CGaSc3 (Pm-3m); r2SCAN; strongest Raman line efficiency: 0 ×10⁻⁹ per cm per sr; total Raman efficiency: 0 ×10⁻⁹ per cm per sr